DFT results

BEEF-vdW gives Co2Pd3 (Cmmm) a conventional cell volume of 141.2 Å³ and a number of formula units Z of 2.
MACE-MPA-0 (machine-learned potential) predicts that As3Nb2P (C2/m) has a conventional cell volume of 422.3 Å³ and a number of formula units Z of 4.
r2SCAN meta-GGA gives Cd3Al7B12 (P-6m2) a conventional cell volume (Z = 1) of 235.6 Å³.
rev-vdW-DF2 gives In2Al2AsP3 (P3m1) a conventional cell volume (8 atoms) of 190.8 Å³ and a volume per atom of 23.85 Å³.
WC predicts that S3SnSr2 (C2/c) has a conventional cell volume (Z = 4) of 629.4 Å³.
DFT (PBEsol) gives Cs2NaSe4Ta (I-42m) a conventional cell volume of 541.8 Å³, a number of atoms in the cell of 16 and a volume per atom of 33.87 Å³.
r2SCAN+D3(BJ) predicts that S5TaV (Pmm2) has a conventional cell volume of 170.2 Å³ and a number of formula units Z of 1.
DFT (PBE) gives VCo4Ni3Al18 (Cm) a conventional cell volume of 741.5 Å³, a number of atoms in the cell of 52 and a volume per atom of 14.26 Å³.
r2SCAN+U gives Co2F7K (C2/m) a conventional cell volume of 249.8 Å³, a number of atoms in the cell of 20 and a volume per atom of 12.49 Å³.
r2SCAN meta-GGA gives Ag2CaO4Si (I-42m) a conventional cell volume (16 atoms) of 215.6 Å³.
SevenNet-l3i5 (machine-learned potential) gives Cl4K2S (I4/mmm) a conventional cell volume of 427.7 Å³, a number of atoms in the cell of 14 and a volume per atom of 30.55 Å³.
HSE06 hybrid DFT gives CsMgZn3Bi3 (Pmm2) a conventional cell volume of 249.1 Å³ and a number of formula units Z of 1.